When La2MgO4 in Pbam is calculated with HSE06, the theoretical minimum direct band gap is 3.92 eV and the bandgap calculated with spin–orbit coupling (SOC) is 3.65 eV. When Rb3Y3SnS8 in R-3m is calculated with r²SCAN+rVV10, the theoretical minimum direct band gap is 1.04 eV and the bandgap calculated with spin–orbit coupling (SOC) is 1.00 eV. When Ag2CuO2 in Immm is calculated with HSE06, the theoretical minimum direct band gap is 0.29 eV. We ran r²SCAN on Pu$_{3}$NaRb$_{4}$O$_{12}$ in Im$\bar{3}$m and found that its theoretical minimum direct band gap is 0.68 eV and its bandgap calculated with spin–orbit coupling (SOC) is 0.41 eV. We ran HSE06 on ScSbTe$_{3}$ in Pnma and found that its theoretical minimum direct band gap is 1.21 eV. When AuMg$_{2}$Li$_{3}$O$_{6}$ in C2/m is calculated with HSE06, the theoretical minimum direct band gap is 3.77 eV, the bandgap calculated with spin–orbit coupling (SOC) is 3.62 eV and the theoretical minimum vertical band gap in the presence of SOC is 3.80 eV. When ZnSn2SiO5 in I4mm is calculated with r²SCAN+rVV10, the theoretical minimum direct band gap is 0.77 eV. When IrRbS$_{2}$ in R$\bar{3}$m is calculated with HSE06, the theoretical minimum direct band gap is 2.48 eV, the bandgap calculated with spin–orbit coupling (SOC) is 2.31 eV and the theoretical minimum vertical band gap in the presence of SOC is 2.47 eV. When Zn$_{4}$Se$_{3}$S in R3m is calculated with GW (G0W0@r²SCAN), the theoretical minimum direct band gap is 2.79 eV, the renormalisation factor Z at the valence-band maximum is 0.79, the Z factor at the conduction band edge is 0.81, the bandgap calculated with spin–orbit coupling (SOC) is 2.67 eV and the theoretical minimum vertical band gap in the presence of SOC is 2.67 eV. When Cd$_{4}$Te$_{3}$S in P3m1 is calculated with HSE06, the theoretical minimum direct band gap is 1.10 eV. We ran r²SCAN+D4 on S$_{6}$O$_{18}$ in R$\bar{3}$ and found that its theoretical minimum direct band gap is 6.15 eV. When CmSF in P4/nmm is calculated with HSE06, the theoretical minimum direct band gap is 2.30 eV and the bandgap calculated with spin–orbit coupling (SOC) is 2.20 eV. When MgCaGe in Pnma is calculated with GW (G0W0@HSE06), the theoretical minimum direct band gap is 0.69 eV, the renormalisation factor Z at the valence-band maximum is 0.76, the Z factor at the conduction band edge is 0.77, the bandgap calculated with spin–orbit coupling (SOC) is 0.54 eV and the theoretical minimum vertical band gap in the presence of SOC is 0.66 eV. When AlLa$_{3}$O$_{6}$ in Cmc2$_{1}$ is calculated with HSE06, the theoretical minimum direct band gap is 5.87 eV and the bandgap calculated with spin–orbit coupling (SOC) is 5.82 eV. We ran r²SCAN+U on CaNi2(AsO4)2 in R-3 and found that its theoretical minimum direct band gap is 3.68 eV. When Y2Zr4O11 in C2/m is calculated with HSE06, the theoretical minimum direct band gap is 5.21 eV and the bandgap calculated with spin–orbit coupling (SOC) is 5.12 eV.